Calculated properties

crystal & space group & system & functional & surface EA [eV] \\
\hline
ordered In₀.₅Al₀.₅Sb & No. 115 & (100) surface plane, slab thickness = 20.2 Å & DFT (r2SCAN) & 3.9 \\
NaLiZnTe₂ & No. 156 & (112̄0) surface plane, slab thickness = 6.6 Å & DFT (PBEsol) & 3.1 \\